Computed values

Crystal  Space group  System  Theory  Anisotropic Eliashberg T_c (r2SCAN, with any spin-orbit correction) [K]
Be3Al5B4  P-43m  spin-orbit: if heavy  anisotropic Eliashberg theory in r2SCAN  0.1
titanium niobium nitride Ti3NbN4  #221  -  anisotropic Eliashberg theory in r2SCAN  23.6
K3Ag intermetallic  #12  spin-orbit: if heavy  anisotropic Eliashberg theory in r2SCAN  0.0